First-principles data

When nickel (111) on a barium sulfate (100) substrate is calculated with r2SCAN+rVV10, the film–substrate separation is 1.97 Å.